Calculated properties

| crystal | symmetry | case | functional | energy of on-top CO relative to the most favourable alternative site in the random-phase approximation [eV] |
|---|---|---|---|---|
| NbZn5 | Cmmm | (010) surface | the study of adsorption in the RPA (on RPBE's orbitals and structures) | -0.13 |